Simulation summary

LaNiIn (P-62m), (11-21) surface, ending in NiIn over La; r2SCAN; work function 3.68 eV
(0001) Ti2FeRhSb2 surface (R3m, rhombohedral), Sb-terminated, with Fe beneath; r2SCAN; work function 4.96 eV
(110) rock-salt RuH surface, 5.6 Å thin film; r2SCAN; work function 4.44 eV
(101) NiTh4N3 surface (Cmcm, orthorhombic), non-spin-polarized; r2SCAN; work function 2.60 eV
(001) Ca4YIn5 surface (P4/mmm, tetragonal), In-terminated, with Y beneath; r2SCAN; work function 4.05 eV
Hf5Sn2 (C2/m), (20-3) surface; r2SCAN; work function 4.06 eV
(110) Ca3MgIn4 surface (P4/mmm, tetragonal), 10.5 Å thin film; HSEsol (remark: doubtful: the cells may differ in a second way, such as a distortion that only some of them made, so their differences needn't come from the stated change); work function 3.26 eV
(01-12) TaRu3 surface (R-3m, rhombohedral), terminated by 2 Ru, with TaRu and 2 Ru beneath; r2SCAN; work function 4.67 eV
(100) Lu2Ta3ReRu9Sn5 surface (I-4m2, tetragonal); r2SCAN; work function 4.30 eV
MnFe2Al3, thin (101)-oriented layer, t_film ≈ 8 Å, surface ∥ parent {310}_cubic; r2SCAN (remark: doubtful); work function 3.99 eV
(0001) Mo3N2 surface (R-3m, rhombohedral), N-terminated, with Mo beneath; r2SCAN; work function 6.12 eV
(100) Sr3AgZn surface (P2_1/m, monoclinic); PBEsol; work function 2.68 eV
W2MoB6 (Cmcm), (110) surface; r2SCAN; work function 4.26 eV
(100) AgCu7P8N16 surface (I-4, tetragonal); PBEsol; work function 5.44 eV
(10-10) Y3InCN surface (P6_3mc, hexagonal); r2SCAN; work function 3.00 eV
LaCoGe (P4/nmm), (001) surface; r2SCAN; work function 1.93 eV
(10-4) Sc6Te2S surface (P2_1/c, monoclinic); r2SCAN; work function 3.32 eV
(110) V6Si5 surface (Ibam, orthorhombic), Si-terminated, with Si and Si beneath; r2SCAN; work function 4.89 eV
(101) WNi4 surface (I4/m, tetragonal), 9.0 Å thin film; HISS; work function 4.70 eV
(10-10) Hf2CrB6 surface (P6/mmm, hexagonal), 9.2 Å thin film; r2SCAN (remark: doubtful); work function 4.37 eV
(100) ZrCuSi2 surface (P4/nmm, tetragonal), 3.7 Å thin film; r2SCAN; work function 4.64 eV
(211) CaAc2Ge2 surface (P4/mbm, tetragonal); r²SCAN+rVV10; work function 2.96 eV
B2 PdBe (Pm-3m), (111) surface, ending in half a plane of Pd over Be; r2SCAN; work function 4.69 eV
(20-21) D019 WIr3 surface (P6_3/mmc, hexagonal); r2SCAN; work function 5.24 eV
(100) Ti5Rh6Al surface (Immm, orthorhombic); LDA; work function 4.61 eV
(110) Ca3Ir4Ge4 surface (I-43m, cubic), terminated by a half-occupied layer of Ca, with Ge beneath; r2SCAN; work function 3.14 eV
(111) A15 Nb3Te surface, terminated by a half-occupied layer of Nb, with Te beneath; r2SCAN; work function 3.65 eV
(110) half-Heusler ScNiSb surface, 10.7 Å thin film; PBEsol; work function 3.94 eV
(211) Co5Ge2B surface (I4/mcm, tetragonal); r2SCAN; work function 4.54 eV
(112) Ca2MgPd2 surface (Immm, orthorhombic); r2SCAN; work function 3.22 eV
(100) BaPd2SnSb surface (P4/nmm, tetragonal), 9.3 Å thin film; MS-PBEl; work function 3.68 eV
CaHfNi2 (P4/mmm), (110) surface, 9.1 Å film; r2SCAN; work function 3.20 eV